First-principles data

DFT-r2SCAN predicts that Bi₂Pt₅ (C2/c) has a Pt 5d PDOS at EF (states/eV/Pt atom) of 0.46, a Bi 6s PDOS at EF (states/eV/Bi atom) of 0.083 and a Bi 6p PDOS at EF (states/eV/Bi atom) of 0.39. DFT-r2SCAN predicts that MoNb₃N₄ (P6̄m2) has a phonon-limited resistivity at 300 K along the most conductive direction (r2SCAN) of 22.54 μΩ cm, a ρ_max/ρ_min over crystal directions in r2SCAN of 1.11, a Ziman resistivity ρe-ph at T = 77 K (r²SCAN) of 1.15 μΩ cm, a temperature coefficient of resistivity (TCR) due to electron-phonon scattering at 300 K, calculated with r2SCAN of 0.480 % per K, a τ_Drude (300 K, r2SCAN) of 13.8 fs and a Drude plasma frequency calculated with r2SCAN of 3.83 eV. r²SCAN+rVV10 gives La₄AsTeSe₂ (P2/m) a Bader volume averaged over La sites of 23.7 Å3, a Bader volume averaged over As sites of 35.6 Å3, a Bader volume averaged over Te sites of 40.6 Å3 and a Bader volume averaged over Se sites of 33.8 Å3. DFT-r2SCAN predicts that Au₂Pd₈Te (C2/m) has an interband ε2 averaged over 800–2500 nm of 49.